Calculated properties

HfCr₂MgS₆ (R3) | r2SCAN | K/μ 1.98 | P-wave velocity VP 5.88 km/s | sound velocity vT (shear mode) 3.23 km/s | Debye-averaged speed of sound 3.60 km/s | TD 403 K | amorphous limit of the lattice thermal conductivity 0.97 W/m·K
SnRh₃Mg₂ (P3̄m1) | r2SCAN (remark: metallic, and in good metals electrons carry most of the heat) | K/μ 1.80 | P-wave velocity VP 5.56 km/s | sound velocity vT (shear mode) 3.14 km/s | Debye-averaged speed of sound 3.49 km/s | TD 420 K | amorphous limit of the lattice thermal conductivity 1.1 W/m·K
AlInPd₄La₂ (P3̄m1) | r2SCAN (remark: metallic, and in good metals electrons carry most of the heat) | K/μ 2.82 | P-wave velocity VP 3.98 km/s | sound velocity vT (shear mode) 1.95 km/s | Debye-averaged speed of sound 2.19 km/s | TD 235 K | amorphous limit of the lattice thermal conductivity 0.57 W/m·K
PtP₂S₆ (R3) | r2SCAN+rVV10 | K/μ 1.69 | P-wave velocity VP 3.78 km/s | sound velocity vT (shear mode) 2.18 km/s | Debye-averaged speed of sound 2.42 km/s | TD 262 K | amorphous limit of the lattice thermal conductivity 0.60 W/m·K
FeLuH₅ (Cmcm) | r2SCAN | K/μ 1.63 | P-wave velocity VP 4.75 km/s | sound velocity vT (shear mode) 2.76 km/s | Debye-averaged speed of sound 3.06 km/s | TD 469 K | amorphous limit of the lattice thermal conductivity 1.5 W/m·K
BiAsTe₃ (P2₁/m) | r2SCAN+rVV10 | K/μ 2.09 | P-wave velocity VP 2.68 km/s | sound velocity vT (shear mode) 1.45 km/s | Debye-averaged speed of sound 1.62 km/s | TD 150 K | amorphous limit of the lattice thermal conductivity 0.30 W/m·K
PdRuLaGe₂ (I4̄m2) | r2SCAN (remark: metallic, and in good metals electrons carry most of the heat) | K/μ 1.83 | P-wave velocity VP 4.92 km/s | sound velocity vT (shear mode) 2.77 km/s | Debye-averaged speed of sound 3.08 km/s | TD 343 K | amorphous limit of the lattice thermal conductivity 0.82 W/m·K
Ca2Cu4GaSi3 (P4mm) | r2SCAN (remark: metallic, and in good metals electrons carry most of the heat) | K/μ 1.88 | P-wave velocity VP 5.72 km/s | sound velocity vT (shear mode) 3.19 km/s | Debye-averaged speed of sound 3.55 km/s | TD 416 K | amorphous limit of the lattice thermal conductivity 1.0 W/m·K
Sc₂O₂Se (P6₃/mmc) | r2SCAN | K/μ 1.93 | P-wave velocity VP 7.08 km/s | sound velocity vT (shear mode) 3.92 km/s | Debye-averaged speed of sound 4.37 km/s | TD 536 K | amorphous limit of the lattice thermal conductivity 1.4 W/m·K
Sc2MgC (P63/mmc) | r2SCAN (remark: metallic, and in good metals electrons carry most of the heat) | K/μ 1.88 | P-wave velocity VP 6.53 km/s | sound velocity vT (shear mode) 3.64 km/s | Debye-averaged speed of sound 4.06 km/s | TD 449 K | amorphous limit of the lattice thermal conductivity 1.1 W/m·K
KAgHfS3 (P21/m) | r2SCAN | K/μ 2.01 | P-wave velocity VP 3.48 km/s | sound velocity vT (shear mode) 1.90 km/s | Debye-averaged speed of sound 2.12 km/s | TD 221 K | amorphous limit of the lattice thermal conductivity 0.49 W/m·K
dirhodium trioxide(II) | r2SCAN | K/μ 2.13 | P-wave velocity VP 7.18 km/s | sound velocity vT (shear mode) 3.86 km/s | Debye-averaged speed of sound 4.31 km/s | TD 592 K | amorphous limit of the lattice thermal conductivity 1.8 W/m·K
AuSe₂O₅ (C2/c) | r2SCAN+rVV10 | K/μ 1.78 | P-wave velocity VP 2.85 km/s | sound velocity vT (shear mode) 1.61 km/s | Debye-averaged speed of sound 1.79 km/s | TD 217 K | amorphous limit of the lattice thermal conductivity 0.56 W/m·K
Pt₂Mg₂Sr (I4/mmm) | r2SCAN (remark: metallic, and in good metals electrons carry most of the heat) | K/μ 2.47 | P-wave velocity VP 3.81 km/s | sound velocity vT (shear mode) 1.96 km/s | Debye-averaged speed of sound 2.19 km/s | TD 234 K | amorphous limit of the lattice thermal conductivity 0.55 W/m·K
ZrMg₆S₈ (Fm3̄m) | r2SCAN | K/μ 1.48 | P-wave velocity VP 6.71 km/s | sound velocity vT (shear mode) 4.00 km/s | Debye-averaged speed of sound 4.43 km/s | TD 494 K | amorphous limit of the lattice thermal conductivity 1.2 W/m·K
K₆Si₂OS₆ (P2₁/c) | r2SCAN+rVV10 | K/μ 1.72 | P-wave velocity VP 4.62 km/s | sound velocity vT (shear mode) 2.64 km/s | Debye-averaged speed of sound 2.94 km/s | TD 296 K | amorphous limit of the lattice thermal conductivity 0.63 W/m·K
Sr2ScPd4Sn3 (P-4m2) | r2SCAN (remark: metallic, and in good metals electrons carry most of the heat) | K/μ 3.64 | P-wave velocity VP 3.92 km/s | sound velocity vT (shear mode) 1.76 km/s | Debye-averaged speed of sound 1.98 km/s | TD 207 K | amorphous limit of the lattice thermal conductivity 0.51 W/m·K
GaTi₄P (P4/mcc) | r2SCAN (remark: metallic, and in good metals electrons carry most of the heat) | K/μ 1.44 | P-wave velocity VP 7.24 km/s | sound velocity vT (shear mode) 4.34 km/s | Debye-averaged speed of sound 4.81 km/s | TD 575 K | amorphous limit of the lattice thermal conductivity 1.4 W/m·K
TaCuO₃ (Pnma) | r2SCAN | K/μ 2.70 | P-wave velocity VP 5.82 km/s | sound velocity vT (shear mode) 2.90 km/s | Debye-averaged speed of sound 3.25 km/s | TD 433 K | amorphous limit of the lattice thermal conductivity 1.3 W/m·K
Ni₉NbSc₂ (P4/mmm) | r2SCAN (remark: metallic, and in good metals electrons carry most of the heat) | K/μ 2.03 | P-wave velocity VP 6.11 km/s | sound velocity vT (shear mode) 3.33 km/s | Debye-averaged speed of sound 3.71 km/s | TD 480 K | amorphous limit of the lattice thermal conductivity 1.3 W/m·K
Rh₂Ni₂Ti₃As₄ (Pm) | r2SCAN (remark: metallic, and in good metals electrons carry most of the heat) | K/μ 2.49 | P-wave velocity VP 5.66 km/s | sound velocity vT (shear mode) 2.89 km/s | Debye-averaged speed of sound 3.24 km/s | TD 389 K | amorphous limit of the lattice thermal conductivity 1.0 W/m·K
SnSrS₃ (Pnma) | r2SCAN | K/μ 1.89 | P-wave velocity VP 4.68 km/s | sound velocity vT (shear mode) 2.61 km/s | Debye-averaged speed of sound 2.90 km/s | TD 304 K | amorphous limit of the lattice thermal conductivity 0.68 W/m·K
InY₅Te₄ (I4/m) | r2SCAN+rVV10 (remark: metallic, and in good metals electrons carry most of the heat) | K/μ 1.78 | P-wave velocity VP 4.25 km/s | sound velocity vT (shear mode) 2.41 km/s | Debye-averaged speed of sound 2.68 km/s | TD 259 K | amorphous limit of the lattice thermal conductivity 0.53 W/m·K
Zn₂CaSr₂Ge₂ (R3̄m) | r2SCAN+rVV10 (remark: metallic, and in good metals electrons carry most of the heat) | K/μ 1.58 | P-wave velocity VP 4.13 km/s | sound velocity vT (shear mode) 2.42 km/s | Debye-averaged speed of sound 2.68 km/s | TD 264 K | amorphous limit of the lattice thermal conductivity 0.54 W/m·K
gadolinium monobismuthide (Fm3̄m) | r2SCAN+rVV10 (remark: metallic, and in good metals electrons carry most of the heat) | K/μ 1.64 | P-wave velocity VP 3.33 km/s | sound velocity vT (shear mode) 1.93 km/s | Debye-averaged speed of sound 2.15 km/s | TD 201 K | amorphous limit of the lattice thermal conductivity 0.40 W/m·K
Ni₃CoY₂Ge₄ (P4̄m2) | r2SCAN (remark: metallic, and in good metals electrons carry most of the heat) | K/μ 2.08 | P-wave velocity VP 5.38 km/s | sound velocity vT (shear mode) 2.91 km/s | Debye-averaged speed of sound 3.25 km/s | TD 386 K | amorphous limit of the lattice thermal conductivity 0.99 W/m·K
ScAu6Si2 (P4/mmm) | r2SCAN (remark: metallic, and in good metals electrons carry most of the heat) | K/μ 6.71 | P-wave velocity VP 3.48 km/s | sound velocity vT (shear mode) 1.23 km/s | Debye-averaged speed of sound 1.39 km/s | TD 160 K | amorphous limit of the lattice thermal conductivity 0.49 W/m·K
Ag6TaNbTe8 (P-4m2) | r2SCAN+rVV10 | K/μ 2.11 | P-wave velocity VP 2.43 km/s | sound velocity vT (shear mode) 1.31 km/s | Debye-averaged speed of sound 1.46 km/s | TD 137 K | amorphous limit of the lattice thermal conductivity 0.28 W/m·K
Al₂Rh₂Fe₂TiHf (P4̄m2) | r2SCAN | K/μ 1.61 | P-wave velocity VP 6.43 km/s | sound velocity vT (shear mode) 3.75 km/s | Debye-averaged speed of sound 4.16 km/s | TD 518 K | amorphous limit of the lattice thermal conductivity 1.4 W/m·K
PdK₄As₂S₈ (P1̄) | r2SCAN+rVV10 | K/μ 1.98 | P-wave velocity VP 3.35 km/s | sound velocity vT (shear mode) 1.84 km/s | Debye-averaged speed of sound 2.05 km/s | TD 206 K | amorphous limit of the lattice thermal conductivity 0.44 W/m·K
AlIrRuSc (F4̄3m) | r2SCAN (remark: metallic, and in good metals electrons carry most of the heat) | K/μ 2.23 | P-wave velocity VP 5.54 km/s | sound velocity vT (shear mode) 2.94 km/s | Debye-averaged speed of sound 3.28 km/s | TD 398 K | amorphous limit of the lattice thermal conductivity 1.1 W/m·K
Mo2TeS3 (P3m1) | r2SCAN+rVV10 | K/μ 1.43 | P-wave velocity VP 4.23 km/s | sound velocity vT (shear mode) 2.54 km/s | Debye-averaged speed of sound 2.81 km/s | TD 310 K | amorphous limit of the lattice thermal conductivity 0.71 W/m·K